{"compound": "Ta5VPt2", "space_group": "P-4m2", "method": "DFT (r2SCAN)", "nearest neighbours (Ta–V) [Å]": 2.54, "nearest neighbours (Ta–Ta) [Å]": 2.57, "nearest neighbours (Ta–Pt) [Å]": 2.83}
{"compound": "cubic Al3Ti", "system": "biaxially strained by +1.5% in the (001) plane", "observed": "unstrained Al3Ti (phase not stated): band gap 0 eV (metallic, no gap)", "method": "hybrid DFT (HSE06)", "calculated band gap [eV]": 0.00}